TlFeBr2F (P4/mmm)
functional: r2SCAN+U
calculated smallest direct band-gap energy Eg,dir: 2.06 eV
calculated Eg^SOC: 1.73 eV

LaGa(BO3)2 (R-3), temperature: 300
functional: Boltzmann equation in r2SCAN
direction-averaged lattice contribution to the thermal conductivity at 300 K from Boltzmann transport theory at the r2SCAN level: 4.04 W/(m·K)
lowest directional κL at 300 K (r2SCAN): 3.30 W/(m·K)
ratio of largest to smallest principal lattice thermal conductivity at 300 K from the phonon Boltzmann equation at the r²SCAN level: 1.32
mean ratio of phonon line width to phonon frequency at 300 K (DFT-BTE, r2SCAN): 3.26 %
relative coherence contribution to the lattice thermal conductivity at 300 K (BTE, r2SCAN): 9.91 %

ScIrGa2 (Cmcm), at 1.5 GPa
functional: HISS
frequency of the lowest Γ-point optical mode (negative values denote imaginary frequencies): 73.56 1/cm

glassy Ge0.28Si0.08Te0.64
functional: r2SCAN+rVV10
remark: a learned potential made the glass
dens.: 5.148 g cm⁻³
Young's modulus of elasticity: 21.498 GPa
average CN: 2.740
avg. bond length: 2.636 Å
formation energy relative to the pure elements: 0.047 eV atom⁻¹

Ba2InSbSe5 (Cmc21)
functional: r2SCAN+rVV10
mean Bader atomic volume of barium: 27.0 Å^3
mean Bader atomic volume of indium: 20.2 Å^3
mean Bader atomic volume of antimony: 22.9 Å^3
mean Bader atomic volume of selenium: 34.4 Å^3

indium antimonate (Cmmm), at 300 K
functional: DFT-r2SCAN
lattice component of thermal conductivity (κl): 33 W/(m·K)
isotopically pure lattice thermal conductivity: 34 W/(m·K)
lattice thermal conductivity κL for 100 nm grains: 18 W/(m·K)
thermal diffusivity of the lattice: 13 mm²/s
constant-volume volumetric heat capacity ρc_v: 2.51 MJ/(m³ K)
specific-heat-weighted anharmonic phonon linewidth in percent of frequency: 0.93

interface of InxGa1−xAs (x = 0.9375) with InxAl1−xP (x = 0.875), (001) orientation, at the in-plane lattice constant of In0.75Al0.25As
functional: HSE06 + spin-orbit coupling
conduction band offset of In0.875Al0.125P with respect to In0.9375Ga0.0625As: 0.627 eV
valence band offset of In0.9375Ga0.0625As with respect to In0.875Al0.125P: 0.416 eV
calculated band gap of In0.9375Ga0.0625As: 0.333 eV
calculated band gap of In0.875Al0.125P: 1.38 eV

V3Cr3RhGa (R3)
functional: DFT-r2SCAN
remark: doubtful: a missing or small moment may come from starting with too little spin, or none
V/N: 12.7 Å³/atom

stishovite (silicon dioxide) (P42/mnm), copper at an interstitial site
functional: the study of a defect (r2SCAN, against HSE06's band edges)
defect formation energy E_f (EF at midgap, most favorable chemical potentials): 8.19 eV
formation energy of interstitial Cu at mid-gap, referenced to elemental Cu: 8.19 eV

BaHgO2 (R-3m), at 300 K
functional: DFT-r2SCAN
lattice component of thermal conductivity (κl): 7.3 W/(m·K)
isotopically pure lattice thermal conductivity: 7.3 W/(m·K)
lattice thermal conductivity κL for 100 nm grains: 4.2 W/(m·K)
thermal diffusivity of the lattice: 4.8 mm²/s
constant-volume volumetric heat capacity ρc_v: 1.52 MJ/(m³ K)
specific-heat-weighted anharmonic phonon linewidth in percent of frequency: 3.5

R-3c AlF3(11-20) with a Cmce Ga(111) overlayer
functional: r2SCAN+rVV10
d_min (film–substrate): 2.43 Å
interface dipole Δ: -1.30 eV

LaPtCu2 (R3m)
functional: PET-OMat-S (machine-learned potential)
Hill-averaged shear modulus GH: 28.37 GPa
Young's modulus (Voigt–Reuss–Hill average): 76.19 GPa
elastic constant C11: 129.9 GPa
elastic constant C12: 58.89 GPa
elastic constant C13: 56.27 GPa
elastic constant C33: 124.3 GPa